DFT results

HSE06 predicts that monoclinic Li2PmS4Y [P2/m, no. 10] (remark: 4f levels left out) has a calculated smallest direct gap of 2.76 eV.
HSE06 predicts that orthorhombic GdCo2CmO6 [Pmc21, no. 26] has a calculated smallest direct gap of 2.68 eV and a calculated band-gap energy (incl. SOC) of 2.12 eV.
r²SCAN+rVV10 predicts that trigonal BaBr6NaY [P-31c, no. 163] has a calculated smallest direct gap of 4.87 eV.
HSE06 predicts that orthorhombic Ge6N8Ra [Imm2, no. 44] has a calculated smallest direct gap of 4.60 eV, a calculated band-gap energy (incl. SOC) of 4.21 eV and a calculated lowest direct energy gap with spin–orbit effects of 4.60 eV.
HSE06 predicts that monoclinic Ba3PSb [P21/c, no. 14] has a calculated smallest direct gap of 1.36 eV, a calculated band-gap energy (incl. SOC) of 1.28 eV and a calculated lowest direct energy gap with spin–orbit effects of 1.34 eV.
HSE06 gives CaNpTiO6 [P-31c] a calculated smallest direct gap of 3.75 eV.
r²SCAN+U predicts that triclinic Bi2FeGaO6 [P1, no. 1] has a calculated smallest direct gap of 2.55 eV and a calculated band-gap energy (incl. SOC) of 2.30 eV.
HSE06 predicts that triclinic C20H40Ag2N2O6S8 [P-1, no. 2] has a calculated smallest direct gap of 4.38 eV and a calculated band-gap energy (incl. SOC) of 4.34 eV.